Calculated properties

NaHgGaBr4 (C2/m, monoclinic) | r²SCAN+rVV10 | mean energy of the filled bromine 4p states measured from the valence band edge: -2.24 eV
CsPbVS4 (P21/m, monoclinic) | r²SCAN+rVV10 | mean energy of the filled vanadium 3d states measured from the valence band edge: -2.15 eV | occupation n_3p per S atom: 4.6 | mean energy of the filled sulfur 3p states measured from the valence band edge: -1.69 eV
Pd2US4 (I41/a, tetragonal) | r²SCAN | mean energy of the filled sulfur 3p states measured from the valence band edge: -3.36 eV
K3Cr2P3S12 (P21/c, monoclinic) | r²SCAN+rVV10 | mean energy of the filled sulfur 3p states measured from the valence band edge: -2.44 eV
CuInGeS4 (I-4, tetragonal) | r²SCAN | mean energy of the filled germanium 4s states measured from the valence band edge: -10.34 eV | occupation n_4p per Ge atom: 2.2 | occupation n_3p per S atom: 4.6 | mean energy of the filled sulfur 3p states measured from the valence band edge: -3.23 eV
CeBrCl2 (P21/m, monoclinic) | r²SCAN+U | mean energy of the filled chlorine 3p states measured from the valence band edge: -2.87 eV
KNaCeSe3 (P21/m, monoclinic) | r²SCAN+rVV10 | mean energy of the filled selenium 4p states measured from the valence band edge: -1.23 eV